Calculations on CsRbNiH4 in I-4m2, tetragonal with HSE06+BSE yield a first bright exciton energy E_X of 1.591 eV.